When Ti3V2Hf3 in Immm is calculated with DFT-PBEsol, the cell volume per atom is 17 Å3/atom. We ran DFT-r2SCAN on Na3NpS8Y3 in R-3m and found that its magnetic moment is 0.0 μ_B/atom. We ran DFT-r2SCAN on Zn2P4O12·8H2O in P-1 and found that its hull distance is 22 meV per atom, its cohesive energy is 4.19 eV atom⁻¹ and its crystallographic density D_x is 2.44 g cm⁻³. We ran PBEsol with spin–orbit coupling on BiPtSe in P213 and found that its ħω_ph at 50% of cumulative ρ(77 K) is 8.0 meV. We ran DFT-r2SCAN on the (11-20) surface of Mg4Ir2GeSi in P-6m2 (6.3 Å film) and found that its WF is 4.1 eV. We ran DFT-r2SCAN on DyNiSb2 in P4/nmm and found that its mean Bader atomic volume of dysprosium is 17.1 Å^3, its mean Bader atomic volume of nickel is 14.3 Å^3 and its mean Bader atomic volume of antimony is 28.4 Å^3. We ran PET-MAD-S 1.6 (machine-learned potential) on CaFH3K2 in Immm ((001) biaxial strain, ε = +1%) and found that its lowest optical phonon frequency at Γ (imaginary shown as negative) is 58.20 1/cm. When CoIn2IrLa6 in I4/mmm is calculated with DFT-r2SCAN, the volume-normalized absorption cross section of a small nanosphere in water (400–700 nm) is 20 μm²/μm³ and the volume-normalized absorption cross section of a small nanosphere in water (700–1350 nm) is 6.0 μm²/μm³. We ran DFT-r2SCAN on Cu3Hf5 in P4/mmm and found that its shear modulus μ is 55 GPa and its Young's modulus is 145 GPa. We ran r²SCAN+rVV10 on AuNb4Te8 in R-3m and found that its occupation n_5p per Te atom is 4.2 and its centre of gravity of the occupied Te 5p states with respect to the Fermi energy is -3.28 eV. When Ag4In5Sr2 in Immm is calculated with DFT-r2SCAN, the volume-normalized absorption cross section of a small nanosphere in water (400–700 nm) is 17 μm²/μm³ and the volume-normalized absorption cross section of a small nanosphere in water (700–1350 nm) is 4.1 μm²/μm³. When MnTa5 in P4/mmm is calculated with DFT-r2SCAN, the g(E_F) is 0.81 per eV per atom.